Simulation summary

r2SCAN shifted to the HSE06 gap predicts that Na3(CO3)Cl (space group R-3c, No. 167) has an onset of direct absorption at 1 per μm of 7.23 eV, a computed onset above band gap of 1.17 eV, an onset of direct absorption at 10 per μm of 8.06 eV, a direct absorption at 589 nm of 0.00 per μm and an efficiency of an ideal solar cell 0.5 μm thick by direct absorption of 0.0 %. HSE gives Si-site N in Tb2SiCl2 (space group P-3m1, No. 164) (remark: 4f levels left out) a transition level above valence band (+1/0) of 0.19 eV and a transition level below conduction band (+1/0) of 0.00 eV. GGA-PBEsol predicts that La2Rh3Hg (space group R-3m, No. 166) has a volume of 19.5 Å³ per atom. r²SCAN predicts that LaPtSiN (space group P4/nmm, No. 129) has a shear modulus of 62.9 GPa, a Young's modulus of 166 GPa, a Poisson ratio of 0.32, a density of 9.32 g/cm³, a hydrostatic bulk modulus of 150 GPa and a universal anisotropy index of 0.53.